1. Li₂Ag₄InGa [P4/mmm, no. 123]: DFT (r2SCAN) plasma frequency 7.72 eV, rms Fermi velocity 12.1 ×10⁵ m/s, resistivity times mean free path 10.3 ×10⁻¹⁶ Ω m², lowest plasma frequency 7.40 eV, highest plasma frequency 7.88 eV, resistivity times mean free path along best axis 9.80 ×10⁻¹⁶ Ω m²
2. Mg₂IrSn [P6₃/mmc, no. 194]: DFT (r2SCAN) plasma frequency 4.83 eV, rms Fermi velocity 6.59 ×10⁵ m/s, resistivity times mean free path 15.9 ×10⁻¹⁶ Ω m², lowest plasma frequency 2.39 eV, highest plasma frequency 5.67 eV, resistivity times mean free path along best axis 12.4 ×10⁻¹⁶ Ω m²
3. RhIr₃Al₄ [I4/mmm, no. 139]: DFT (r2SCAN) plasma frequency 4.37 eV, rms Fermi velocity 5.99 ×10⁵ m/s, resistivity times mean free path 21.1 ×10⁻¹⁶ Ω m², lowest plasma frequency 4.26 eV, highest plasma frequency 4.42 eV, resistivity times mean free path along best axis 19.1 ×10⁻¹⁶ Ω m²
4. Zr₂O [P312, no. 149]: DFT (r2SCAN) plasma frequency 2.11 eV, rms Fermi velocity 2.54 ×10⁵ m/s, resistivity times mean free path 32.8 ×10⁻¹⁶ Ω m², lowest plasma frequency 1.36 eV, highest plasma frequency 3.10 eV, resistivity times mean free path along best axis 16.8 ×10⁻¹⁶ Ω m²
5. Ta₄Nb₂Mo [P-1, no. 2]: DFT (r2SCAN) plasma frequency 6.38 eV, rms Fermi velocity 5.02 ×10⁵ m/s, resistivity times mean free path 6.74 ×10⁻¹⁶ Ω m², lowest plasma frequency 6.10 eV, highest plasma frequency 6.59 eV, resistivity times mean free path along best axis 6.46 ×10⁻¹⁶ Ω m²
6. Ti₂Fe₃Si [P6₃/mmc, no. 194]: DFT (r2SCAN) plasma frequency 2.57 eV, rms Fermi velocity 3.00 ×10⁵ m/s, resistivity times mean free path 24.5 ×10⁻¹⁶ Ω m², lowest plasma frequency 2.09 eV, highest plasma frequency 3.32 eV, resistivity times mean free path along best axis 16.8 ×10⁻¹⁶ Ω m²
7. Rh4Sn3As [Pm]: DFT (r2SCAN) plasma frequency 3.97 eV, rms Fermi velocity 4.67 ×10⁵ m/s, resistivity times mean free path 16.3 ×10⁻¹⁶ Ω m², lowest plasma frequency 2.29 eV, highest plasma frequency 5.33 eV, resistivity times mean free path along best axis 10.2 ×10⁻¹⁶ Ω m²
8. Cu₃Ag [I4/mmm, no. 139]: DFT (r2SCAN) plasma frequency 8.81 eV, rms Fermi velocity 11.7 ×10⁵ m/s, resistivity times mean free path 7.57 ×10⁻¹⁶ Ω m², lowest plasma frequency 8.62 eV, highest plasma frequency 9.19 eV, resistivity times mean free path along best axis 7.01 ×10⁻¹⁶ Ω m²
9. Zr₃Si₂ [P4/mbm, no. 127]: DFT (r2SCAN) plasma frequency 3.54 eV, rms Fermi velocity 3.41 ×10⁵ m/s, resistivity times mean free path 13.9 ×10⁻¹⁶ Ω m², lowest plasma frequency 3.38 eV, highest plasma frequency 3.85 eV, resistivity times mean free path along best axis 11.7 ×10⁻¹⁶ Ω m²
10. La8AuGe5 [I-4]: DFT (r2SCAN) plasma frequency 0.99 eV, rms Fermi velocity 1.19 ×10⁵ m/s, resistivity times mean free path 62.9 ×10⁻¹⁶ Ω m², lowest plasma frequency 0.73 eV, highest plasma frequency 1.10 eV, resistivity times mean free path along best axis 51.4 ×10⁻¹⁶ Ω m²
11. Mg3Cd [P63/mmc]: DFT (r2SCAN) plasma frequency 5.99 eV, rms Fermi velocity 9.97 ×10⁵ m/s, resistivity times mean free path 14.4 ×10⁻¹⁶ Ω m², lowest plasma frequency 5.74 eV, highest plasma frequency 6.12 eV, resistivity times mean free path along best axis 14.1 ×10⁻¹⁶ Ω m²
12. NiZn2In [Cmcm]: DFT (r2SCAN) plasma frequency 5.86 eV, rms Fermi velocity 8.42 ×10⁵ m/s, resistivity times mean free path 12.5 ×10⁻¹⁶ Ω m², lowest plasma frequency 4.63 eV, highest plasma frequency 6.86 eV, resistivity times mean free path along best axis 9.76 ×10⁻¹⁶ Ω m²
13. CeZnGe [P6₃/mmc, no. 194]: DFT (r2SCAN) plasma frequency 1.32 eV, rms Fermi velocity 2.54 ×10⁵ m/s, resistivity times mean free path 75.4 ×10⁻¹⁶ Ω m², lowest plasma frequency 0.62 eV, highest plasma frequency 1.55 eV, resistivity times mean free path along best axis 54.2 ×10⁻¹⁶ Ω m²
14. Na₄Mn₃PaSe₈ [R-3m, no. 166]: DFT (r2SCAN) plasma frequency 1.10 eV, rms Fermi velocity 2.42 ×10⁵ m/s, resistivity times mean free path 109 ×10⁻¹⁶ Ω m², lowest plasma frequency 0.41 eV, highest plasma frequency 1.31 eV, resistivity times mean free path along best axis 78.6 ×10⁻¹⁶ Ω m²
15. ScMg₃ [P6₃/mmc, no. 194]: DFT (r2SCAN) plasma frequency 4.19 eV, rms Fermi velocity 3.97 ×10⁵ m/s, resistivity times mean free path 12.6 ×10⁻¹⁶ Ω m², lowest plasma frequency 4.05 eV, highest plasma frequency 4.26 eV, resistivity times mean free path along best axis 12.2 ×10⁻¹⁶ Ω m²
16. MgIn₈Sn₂ [P4/mmm, no. 123]: DFT (r2SCAN) plasma frequency 6.12 eV, rms Fermi velocity 9.50 ×10⁵ m/s, resistivity times mean free path 13.4 ×10⁻¹⁶ Ω m², lowest plasma frequency 5.82 eV, highest plasma frequency 6.27 eV, resistivity times mean free path along best axis 12.8 ×10⁻¹⁶ Ω m²
17. Pd₆SiBi₂ [Immm, no. 71]: DFT (r2SCAN) plasma frequency 4.68 eV, rms Fermi velocity 6.77 ×10⁵ m/s, resistivity times mean free path 16.5 ×10⁻¹⁶ Ω m², lowest plasma frequency 3.64 eV, highest plasma frequency 5.96 eV, resistivity times mean free path along best axis 10.9 ×10⁻¹⁶ Ω m²
18. TaAlGe [Fdd2, no. 43]: DFT (r2SCAN) plasma frequency 4.37 eV, rms Fermi velocity 6.42 ×10⁵ m/s, resistivity times mean free path 17.7 ×10⁻¹⁶ Ω m², lowest plasma frequency 4.31 eV, highest plasma frequency 4.40 eV, resistivity times mean free path along best axis 16.9 ×10⁻¹⁶ Ω m²
19. ScMg3Pd12 [P4/mmm]: DFT (r2SCAN) plasma frequency 4.50 eV, rms Fermi velocity 3.81 ×10⁵ m/s, resistivity times mean free path 11.4 ×10⁻¹⁶ Ω m², lowest plasma frequency 3.92 eV, highest plasma frequency 4.76 eV, resistivity times mean free path along best axis 10.5 ×10⁻¹⁶ Ω m²
20. Y₆Au₅ [Immm, no. 71]: DFT (r2SCAN) plasma frequency 3.16 eV, rms Fermi velocity 3.83 ×10⁵ m/s, resistivity times mean free path 20.4 ×10⁻¹⁶ Ω m², lowest plasma frequency 2.41 eV, highest plasma frequency 3.66 eV, resistivity times mean free path along best axis 15.7 ×10⁻¹⁶ Ω m²
21. Hf₂ZrBi [P4/mmm, no. 123]: DFT (r2SCAN) plasma frequency 3.46 eV, rms Fermi velocity 3.31 ×10⁵ m/s, resistivity times mean free path 14.4 ×10⁻¹⁶ Ω m², lowest plasma frequency 3.34 eV, highest plasma frequency 3.69 eV, resistivity times mean free path along best axis 13.9 ×10⁻¹⁶ Ω m²
22. LaIn₃ [Pm-3m, no. 221]: DFT (r2SCAN) plasma frequency 5.81 eV, rms Fermi velocity 7.94 ×10⁵ m/s, resistivity times mean free path 12.6 ×10⁻¹⁶ Ω m²
23. Sc₄ZrCo [P4/mmm, no. 123]: DFT (r2SCAN) plasma frequency 3.13 eV, rms Fermi velocity 2.89 ×10⁵ m/s, resistivity times mean free path 15.4 ×10⁻¹⁶ Ω m², lowest plasma frequency 2.43 eV, highest plasma frequency 3.43 eV, resistivity times mean free path along best axis 13.3 ×10⁻¹⁶ Ω m²
24. InAlSe₂ [I4/mcm, no. 140]: r2SCAN+rVV10 plasma frequency 1.56 eV, rms Fermi velocity 6.60 ×10⁵ m/s, resistivity times mean free path 152 ×10⁻¹⁶ Ω m², lowest plasma frequency 1.02 eV, highest plasma frequency 2.28 eV, resistivity times mean free path along best axis 89.9 ×10⁻¹⁶ Ω m²
25. VCrP [P-62m]: DFT (r2SCAN) plasma frequency 2.39 eV, rms Fermi velocity 1.88 ×10⁵ m/s, resistivity times mean free path 17.9 ×10⁻¹⁶ Ω m², lowest plasma frequency 1.43 eV, highest plasma frequency 3.61 eV, resistivity times mean free path along best axis 8.32 ×10⁻¹⁶ Ω m²
26. Ba₃InAlSi₂ [Imm2, no. 44]: DFT (r2SCAN) plasma frequency 2.10 eV, rms Fermi velocity 3.67 ×10⁵ m/s, resistivity times mean free path 43.2 ×10⁻¹⁶ Ω m², lowest plasma frequency 0.64 eV, highest plasma frequency 2.97 eV, resistivity times mean free path along best axis 22.6 ×10⁻¹⁶ Ω m²
27. Tb6Ni2Sn [Immm]: DFT (r2SCAN) plasma frequency 1.78 eV, rms Fermi velocity 1.89 ×10⁵ m/s, resistivity times mean free path 32.2 ×10⁻¹⁶ Ω m², lowest plasma frequency 1.57 eV, highest plasma frequency 1.92 eV, resistivity times mean free path along best axis 29.3 ×10⁻¹⁶ Ω m²
28. CaPd6Si4 [P-6m2]: DFT (r2SCAN) plasma frequency 3.73 eV, rms Fermi velocity 5.59 ×10⁵ m/s, resistivity times mean free path 21.0 ×10⁻¹⁶ Ω m², lowest plasma frequency 3.51 eV, highest plasma frequency 4.13 eV, resistivity times mean free path along best axis 16.8 ×10⁻¹⁶ Ω m²
29. LuAgPb [P-62m, no. 189]: DFT (r2SCAN) plasma frequency 1.67 eV, rms Fermi velocity 4.63 ×10⁵ m/s, resistivity times mean free path 85.3 ×10⁻¹⁶ Ω m², lowest plasma frequency 1.40 eV, highest plasma frequency 2.11 eV, resistivity times mean free path along best axis 54.5 ×10⁻¹⁶ Ω m²
30. FePdCu [C2/m]: DFT (r2SCAN) plasma frequency 6.16 eV, rms Fermi velocity 6.39 ×10⁵ m/s, resistivity times mean free path 9.93 ×10⁻¹⁶ Ω m², lowest plasma frequency 5.67 eV, highest plasma frequency 6.43 eV, resistivity times mean free path along best axis 8.11 ×10⁻¹⁶ Ω m²
31. SrCa₂Zn [P4mm, no. 99]: DFT (r2SCAN) plasma frequency 3.83 eV, rms Fermi velocity 4.59 ×10⁵ m/s, resistivity times mean free path 17.4 ×10⁻¹⁶ Ω m², lowest plasma frequency 3.73 eV, highest plasma frequency 4.03 eV, resistivity times mean free path along best axis 16.4 ×10⁻¹⁶ Ω m²
32. Ba₂Ni₂Ga [C2/c, no. 15]: DFT (r2SCAN) plasma frequency 2.43 eV, rms Fermi velocity 3.55 ×10⁵ m/s, resistivity times mean free path 32.3 ×10⁻¹⁶ Ω m², lowest plasma frequency 1.64 eV, highest plasma frequency 3.23 eV, resistivity times mean free path along best axis 20.2 ×10⁻¹⁶ Ω m²